Calculated properties

* Fe2Ti8O19 (space group Amm2): r2SCAN+U cell volume 636.8 Å³, number of formula units Z 2, volume per atom 10.98 Å³
* Sr₂Rh₃Zn (space group R3̄m, No. 166): r2SCAN+SOC cell volume (hexagonal axes) 343.5 Å³, number of atoms in the cell 18
* A15 Ta₃Sn: PET-OMAD-S (machine-learned potential) cell volume 145.0 Å³, number of formula units Z 2
* Sc₂CF₂ (space group P3̄m1, No. 164): r²SCAN cell volume 62.80 Å³, number of atoms in the cell 5
* Nb₂MoZn (space group P4/mmm, No. 123): optB88-vdW cell volume (4 atoms) 66.10 Å³
* BaAgAuF6 (space group C2): r²SCAN cell volume 310.9 Å³, number of atoms in the cell 18
* Ca3Ag3Zn8 (space group Immm): r²SCAN cell volume 528.1 Å³, number of atoms in the cell 28
* ZrTiSn₂C₄ (space group P3m1, No. 156): r2SCAN+rVV10 cell volume 123.1 Å³, number of formula units Z 1
* Ca₇AlIr₁₆O₄₈ (space group Cm, No. 8): r²SCAN cell volume (144 atoms) 1806 Å³
* GeP₂ (germanium diphosphide) (space group Pnma, No. 62): r²SCAN cell volume (24 atoms) 544.1 Å³
* Cs₂AgPS₄ (space group C2, No. 5): r2SCAN+rVV10 cell volume 487.2 Å³, number of atoms in the cell 16
* NiCoB₂ (space group P2₁/m, No. 11): r²SCAN cell volume (Z = 2) 62.06 Å³, volume per atom 7.758 Å³
* chalcopyrite Ga₂AsP: HSE06+D3 cell volume 333.3 Å³, number of formula units Z 4
* C₁₂H₈S₄ (space group P1̄, No. 2): r2SCAN+rVV10 cell volume 277.0 Å³, number of atoms in the cell 24
* Te₄Bi₃AsSe₂ (space group Cm, No. 8): HSE06+D3(BJ) cell volume 583.5 Å³, number of atoms in the cell 20, volume per atom 29.18 Å³
* In₂MoO₄(TeO₃)₂ (space group P2₁/c, No. 14): r²SCAN cell volume 831.6 Å³, number of formula units Z 4
* Be₂HgSe₃ (space group Cc, No. 9): r²SCAN cell volume 494.4 Å³, number of formula units Z 4
* Pd5SnAs2 (space group Immm): r2SCAN+rVV10 cell volume (16 atoms) 267.7 Å³, volume per atom 16.73 Å³
* Ta3TiC4 (space group Pm-3m): PET-OMat-S (machine-learned potential) cell volume (8 atoms) 88.08 Å³, volume per atom 11.01 Å³
* K₂Ti₂F₄BrCl₃ (space group I4mm, No. 107): SevenNet-0 (machine-learned potential) cell volume 532.4 Å³, number of formula units Z 2, volume per atom 22.19 Å³
* GeC₃O₈ (space group C2, No. 5): MACE-MPA-0 (machine-learned potential) cell volume (24 atoms) 225.9 Å³, volume per atom 9.415 Å³
* In₂STe₂ (space group I4₁md, No. 109): r2SCAN+D3(BJ) cell volume (20 atoms) 797.7 Å³
* Hg₄MgSe₂Te₃ (space group Imm2, No. 44): r²SCAN cell volume 649.6 Å³, number of formula units Z 2
* Sn (elemental tin) (space group I4/mmm, No. 139): r²SCAN cell volume (8 atoms) 299.7 Å³
* Ag3SO4F (space group P-43m): r²SCAN cell volume 124.6 Å³, number of formula units Z 1, volume per atom 13.85 Å³
* SnGe₅ (space group C2/m, No. 12): GGA-PBE cell volume (Z = 4) 620.9 Å³, volume per atom 25.87 Å³
* TaNb3W2Mo2 (space group I4mm): GGA-PBEsol cell volume 262.3 Å³, number of formula units Z 2, volume per atom 16.39 Å³
* manganoquadratite (AgMnAsS₃): r²SCAN cell volume (Z = 8) 951.4 Å³
* MgHgTe₂ (space group P4̄m2, No. 115): LDA cell volume 132.0 Å³, number of formula units Z 1
* Pd₃AlGa₂O₆ (space group C2/m, No. 12): MS-B86bl cell volume (Z = 2) 267.9 Å³, volume per atom 11.16 Å³
* MgCd₄S₃Te₂ (space group Cm, No. 8): HSE cell volume 577.0 Å³, number of atoms in the cell 20
* In₅GaP₄Sb₂ (space group Pmm2, No. 25): PET-MAD-S 1.6 (machine-learned potential) cell volume 330.1 Å³, number of formula units Z 1, volume per atom 27.51 Å³